* Na<sub>7</sub>Co<sub>2</sub>O<sub>6</sub> (C2/c, No. 15): PBEsol spin moment of Co 2.33 μB